First-principles data

PBEsol, harmonic predicts that Ta3Nb3BeSn2 [P-62m] (element: Sn) has a ratio of upper to lower edge frequency of the lowest phonon band gap (PBEsol, 1 if no gap) of 2.4, a PBEsol zero-point energy of 37.0 meV/atom, a vibrational entropy at 298 K (PBEsol) of 286.2 J/(mol K), an average Sn vibrational frequency (PBEsol) of 150 cm^-1, a PBEsol ⟨F⟩ of Sn of 174 N/m and a Sn RMS thermal displacement per Cartesian direction at 0 K from PBEsol of 0.033 Å.